DFT results

crystal	space group	theory	result
ScNb4Mn5	P4/mmm, #123	r2SCAN meta-GGA	unit cell volume 154.5 Å³; number of formula units Z 1
RhPSe	P213, #198	DFT (PBEsol)	unit cell volume 194.1 Å³; number of formula units Z 4
Cu9Cd3SnSb3S13	R3	HSE06 hybrid DFT	unit cell volume (hexagonal axes, Z = 3) 1815 Å³
VZn5Pt3	Imm2, #44	HSE06 hybrid DFT	unit cell volume 261.2 Å³; number of formula units Z 2
ZnAlInSe4	I-4	DFT (PBEsol)	unit cell volume (14 atoms) 348.9 Å³
HfCuSiAs	P4/nmm, #129	r²SCAN+rVV10	unit cell volume (8 atoms) 125.7 Å³
RuPt	R-3m, #166	PET-OMat-S (machine-learned potential)	unit cell volume (hexagonal axes, Z = 6) 176.5 Å³
B3AsSb2	P3m1, #156	r²SCAN+D3(BJ)-ATM	unit cell volume 197.3 Å³; number of formula units Z 2
Sn2OS3	I41/acd, #142	r²SCAN+rVV10	unit cell volume (Z = 16) 2570 Å³; volume per atom 26.77 Å³
CsCdScSeS2	Cmc21, #36	HSE06 hybrid DFT	unit cell volume 677.5 Å³; number of formula units Z 4
BiPo3Te2	P-3m1	r²SCAN+D4	unit cell volume 419.8 Å³; number of formula units Z 2
Pd5AuSb	P4/mmm	r2SCAN meta-GGA	unit cell volume (7 atoms) 119.6 Å³